Calculations on Au2Pd3Mg (P-62m) with r²SCAN yield a principal component of the electric field gradient at the magnesium site of -0.27 ×10²¹ V/m², a (V_xx − V_yy)/V_zz at the Mg site of 0.00, a magnitude of C_Q(Mg) of 1.28 MHz, a position of the highest-frequency peak in the magnesium NQR spectrum of 0.384 MHz and a principal component of the electric field gradient at the palladium site of 1.14 ×10²¹ V/m². With r²SCAN, we obtain for Al2Ag2Cu3 (C2/m) a principal component of the electric field gradient at the silver site of -2.17 ×10²¹ V/m², a (V_xx − V_yy)/V_zz at the Ag site of 0.11, a principal component of the electric field gradient at the aluminum site of 0.31 ×10²¹ V/m², a (V_xx − V_yy)/V_zz at the Al site of 0.42, a magnitude of C_Q(Al) of 1.09 MHz and a position of the highest-frequency peak in the aluminum NQR spectrum of 0.318 MHz. With r²SCAN, we obtain for In4MgSc2Y (R-3m) a principal component of the electric field gradient at the magnesium site of 0.26 ×10²¹ V/m², a (V_xx − V_yy)/V_zz at the Mg site of 0.00, a magnitude of C_Q(Mg) of 1.23 MHz and a position of the highest-frequency peak in the magnesium NQR spectrum of 0.370 MHz. With r²SCAN, we obtain for AlVGe (P3_212) a principal component of the electric field gradient at the vanadium site of -1.95 ×10²¹ V/m², a (V_xx − V_yy)/V_zz at the V site of 0.23, a magnitude of C_Q(V) of 2.46 MHz, a position of the highest-frequency peak in the vanadium NQR spectrum of 0.524 MHz, a principal component of the electric field gradient at the aluminum site of -2.08 ×10²¹ V/m² and a (V_xx − V_yy)/V_zz at the Al site of 0.05. Calculations on Co3CuCa2Sr2O12 (Pm) with r²SCAN+U yield a principal component of the electric field gradient at the copper site of 2.54 ×10²¹ V/m², a (V_xx − V_yy)/V_zz at the Cu site of 0.11, a magnitude of C_Q(Cu) of 13.5 MHz and a position of the highest-frequency peak in the copper NQR spectrum of 6.76 MHz. With r²SCAN, we obtain for Cr2BiCsO8 (P-3) a principal component of the electric field gradient at the cesium site of 1.86 ×10²¹ V/m², a (V_xx − V_yy)/V_zz at the Cs site of 0.00, a magnitude of C_Q(Cs) of 0.155 MHz, a position of the highest-frequency peak in the cesium NQR spectrum of 0.033 MHz, a principal component of the electric field gradient at the bismuth site of -4.32 ×10²¹ V/m² and a (V_xx − V_yy)/V_zz at the Bi site of 0.00. With r²SCAN, we obtain for RhCoNb2 (P4/mmm) a principal component of the electric field gradient at the niobium site of -0.70 ×10²¹ V/m², a (V_xx − V_yy)/V_zz at the Nb site of 0.00, a magnitude of C_Q(Nb) of 5.44 MHz, a position of the highest-frequency peak in the niobium NQR spectrum of 0.906 MHz, a principal component of the electric field gradient at the cobalt site of -1.10 ×10²¹ V/m² and a (V_xx − V_yy)/V_zz at the Co site of 0.00. Calculations on Ac(CN2)Br (P21/m) with r²SCAN yield a principal component of the electric field gradient at the actinium site of -22.3 ×10²¹ V/m², a (V_xx − V_yy)/V_zz at the Ac site of 0.14, a principal component of the electric field gradient at the carbon site of -4.06 ×10²¹ V/m², a (V_xx − V_yy)/V_zz at the C site of 0.16, a principal component of the electric field gradient at the bromine site of 7.14 ×10²¹ V/m² and a (V_xx − V_yy)/V_zz at the Br site of 0.72. Calculations on Ir2Ni6Si (C2/m) with r²SCAN yield a principal component of the electric field gradient at the silicon site of 3.42 ×10²¹ V/m² and a (V_xx − V_yy)/V_zz at the Si site of 0.08. Calculations on ScSe3O9 (Cc) with r²SCAN yield a principal component of the electric field gradient at the scandium site of 1.66 ×10²¹ V/m², a (V_xx − V_yy)/V_zz at the Sc site of 0.54, a magnitude of C_Q(Sc) of 8.82 MHz and a position of the highest-frequency peak in the scandium NQR spectrum of 1.83 MHz. Calculations on RhMo3Ti4 (Pmmm) with r²SCAN yield a principal component of the electric field gradient at the rhodium site of 7.01 ×10²¹ V/m² and a (V_xx − V_yy)/V_zz at the Rh site of 0.49. With r²SCAN+rVV10, we obtain for C2H2F3NO (P2_12_12_1) a principal component of the electric field gradient at the oxygen site of -14.9 ×10²¹ V/m², a (V_xx − V_yy)/V_zz at the O site of 0.17, a magnitude of C_Q(O) of 9.20 MHz, a position of the highest-frequency peak in the oxygen NQR spectrum of 2.75 MHz, a principal component of the electric field gradient at the nitrogen site of -8.16 ×10²¹ V/m² and a (V_xx − V_yy)/V_zz at the N site of 0.50. With r²SCAN+rVV10, we obtain for C20H28N2O4 (P-1) a principal component of the electric field gradient at the nitrogen site of 3.17 ×10²¹ V/m², a (V_xx − V_yy)/V_zz at the N site of 0.25, a magnitude of C_Q(N) of 1.57 MHz and a position of the highest-frequency peak in the nitrogen NQR spectrum of 1.27 MHz. With r²SCAN+rVV10, we obtain for InZn2AgTe4 (I-42m) a principal component of the electric field gradient at the silver site of -0.84 ×10²¹ V/m², a (V_xx − V_yy)/V_zz at the Ag site of 0.00, a principal component of the electric field gradient at the zinc site of 0.92 ×10²¹ V/m², a (V_xx − V_yy)/V_zz at the Zn site of 0.00, a magnitude of C_Q(Zn) of 2.73 MHz and a position of the highest-frequency peak in the zinc NQR spectrum of 0.818 MHz. Calculations on La3CaN (Pm-3m) with r²SCAN+rVV10 yield a principal component of the electric field gradient at the calcium site of 0.00 ×10²¹ V/m², a principal component of the electric field gradient at the lanthanum site of -31.0 ×10²¹ V/m², a (V_xx − V_yy)/V_zz at the La site of 0.00, a magnitude of C_Q(La) of 155 MHz, a position of the highest-frequency peak in the lanthanum NQR spectrum of 33.1 MHz and a principal component of the electric field gradient at the nitrogen site of 0.00 ×10²¹ V/m². With r²SCAN, we obtain for CoTiSc (P4/nmm) a principal component of the electric field gradient at the scandium site of 0.07 ×10²¹ V/m², a (V_xx − V_yy)/V_zz at the Sc site of 0.00, a magnitude of C_Q(Sc) of 0.392 MHz, a position of the highest-frequency peak in the scandium NQR spectrum of 0.084 MHz, a principal component of the electric field gradient at the titanium site of 1.61 ×10²¹ V/m² and a (V_xx − V_yy)/V_zz at the Ti site of 0.00. Calculations on ErHP4O12 (P21/c) with r²SCAN yield a principal component of the electric field gradient at the hydrogen site of 2.64 ×10²¹ V/m², a (V_xx − V_yy)/V_zz at the H site of 0.15, a magnitude of C_Q(H) of 0.183 MHz and a position of the highest-frequency peak in the hydrogen NQR spectrum of 0.144 MHz. Calculations on InMnCrC (P-3m1) with r²SCAN yield a principal component of the electric field gradient at the chromium site of 1.46 ×10²¹ V/m², a (V_xx − V_yy)/V_zz at the Cr site of 0.00, a magnitude of C_Q(Cr) of 5.29 MHz, a position of the highest-frequency peak in the chromium NQR spectrum of 2.65 MHz, a principal component of the electric field gradient at the manganese site of -0.56 ×10²¹ V/m² and a (V_xx − V_yy)/V_zz at the Mn site of 0.00. With r²SCAN+U, we obtain for PtCuLa4Ba2O10 (Cmmm) a principal component of the electric field gradient at the barium site of -5.47 ×10²¹ V/m², a (V_xx − V_yy)/V_zz at the Ba site of 0.61, a magnitude of C_Q(Ba) of 31.2 MHz, a position of the highest-frequency peak in the barium NQR spectrum of 16.6 MHz, a principal component of the electric field gradient at the copper site of -1.81 ×10²¹ V/m² and a (V_xx − V_yy)/V_zz at the Cu site of 0.62. Calculations on SnGaY4N (Cmcm) with r²SCAN yield a principal component of the electric field gradient at the nitrogen site of 3.63 ×10²¹ V/m², a (V_xx − V_yy)/V_zz at the N site of 0.02, a magnitude of C_Q(N) of 1.80 MHz and a position of the highest-frequency peak in the nitrogen NQR spectrum of 1.35 MHz. Calculations on barium zirconium trisulfide (BaZrS3) (C2/m) with r²SCAN+rVV10 yield a principal component of the electric field gradient at the barium site of 5.16 ×10²¹ V/m², a (V_xx − V_yy)/V_zz at the Ba site of 0.61, a magnitude of C_Q(Ba) of 29.4 MHz and a position of the highest-frequency peak in the barium NQR spectrum of 15.6 MHz. With r²SCAN, we obtain for YAuGa6 (P4/mmm) a principal component of the electric field gradient at the yttrium site of 0.95 ×10²¹ V/m² and a (V_xx − V_yy)/V_zz at the Y site of 0.00. Calculations on CoFeNb6 (Pm-3) with r²SCAN yield a principal component of the electric field gradient at the niobium site of 14.1 ×10²¹ V/m², a (V_xx − V_yy)/V_zz at the Nb site of 0.09, a magnitude of C_Q(Nb) of 109 MHz, a position of the highest-frequency peak in the niobium NQR spectrum of 18.2 MHz, a principal component of the electric field gradient at the cobalt site of 0.00 ×10²¹ V/m² and a principal component of the electric field gradient at the iron site of 0.00 ×10²¹ V/m². Calculations on Ba2Rh3Bi4 (Fmmm) with r²SCAN+rVV10 yield a principal component of the electric field gradient at the barium site of 12.4 ×10²¹ V/m², a (V_xx − V_yy)/V_zz at the Ba site of 0.01, a magnitude of C_Q(Ba) of 71.0 MHz, a position of the highest-frequency peak in the barium NQR spectrum of 35.5 MHz, a principal component of the electric field gradient at the bismuth site of -42.8 ×10²¹ V/m² and a (V_xx − V_yy)/V_zz at the Bi site of 0.19. Calculations on GaCuKF6 (Pnma) with r²SCAN+U yield a principal component of the electric field gradient at the potassium site of 0.96 ×10²¹ V/m², a (V_xx − V_yy)/V_zz at the K site of 0.65, a magnitude of C_Q(K) of 1.41 MHz, a position of the highest-frequency peak in the potassium NQR spectrum of 0.751 MHz, a principal component of the electric field gradient at the copper site of 26.2 ×10²¹ V/m² and a (V_xx − V_yy)/V_zz at the Cu site of 0.32. Calculations on CeBrCl2 (P2_1/m) with r²SCAN+U yield a principal component of the electric field gradient at the bromine site of -8.22 ×10²¹ V/m², a (V_xx − V_yy)/V_zz at the Br site of 0.61, a magnitude of C_Q(Br) of 61.4 MHz and a position of the highest-frequency peak in the bromine NQR spectrum of 32.5 MHz. With r²SCAN, we obtain for Y6CP2Se3 (C2/m) a principal component of the electric field gradient at the carbon site of -0.47 ×10²¹ V/m², a (V_xx − V_yy)/V_zz at the C site of 0.07, a principal component of the electric field gradient at the phosphorus site of -0.38 ×10²¹ V/m² and a (V_xx − V_yy)/V_zz at the P site of 0.71. Calculations on AgO4F (C2/m) with r²SCAN+rVV10 yield a principal component of the electric field gradient at the silver site of -15.9 ×10²¹ V/m², a (V_xx − V_yy)/V_zz at the Ag site of 0.05, a principal component of the electric field gradient at the oxygen site of 14.8 ×10²¹ V/m², a (V_xx − V_yy)/V_zz at the O site of 0.05, a magnitude of C_Q(O) of 9.18 MHz and a position of the highest-frequency peak in the oxygen NQR spectrum of 2.75 MHz. Calculations on LaRh2As2 (P4/nmm) with r²SCAN yield a principal component of the electric field gradient at the lanthanum site of -0.16 ×10²¹ V/m², a (V_xx − V_yy)/V_zz at the La site of 0.00, a magnitude of C_Q(La) of 0.810 MHz and a position of the highest-frequency peak in the lanthanum NQR spectrum of 0.173 MHz. With r²SCAN, we obtain for GaZn2AgO4 (I-42m) a principal component of the electric field gradient at the silver site of 4.61 ×10²¹ V/m², a (V_xx − V_yy)/V_zz at the Ag site of 0.00, a principal component of the electric field gradient at the zinc site of 4.35 ×10²¹ V/m², a (V_xx − V_yy)/V_zz at the Zn site of 0.00, a magnitude of C_Q(Zn) of 12.8 MHz and a position of the highest-frequency peak in the zinc NQR spectrum of 3.85 MHz. With r²SCAN, we obtain for Zn8Cu4La (I4/mmm) a principal component of the electric field gradient at the lanthanum site of 10.8 ×10²¹ V/m², a (V_xx − V_yy)/V_zz at the La site of 0.00, a magnitude of C_Q(La) of 53.9 MHz, a position of the highest-frequency peak in the lanthanum NQR spectrum of 11.6 MHz, a principal component of the electric field gradient at the copper site of -1.92 ×10²¹ V/m² and a (V_xx − V_yy)/V_zz at the Cu site of 0.55. With r²SCAN, we obtain for Pt2Sr3Si2 (Immm) a principal component of the electric field gradient at the silicon site of -1.17 ×10²¹ V/m² and a (V_xx − V_yy)/V_zz at the Si site of 0.80.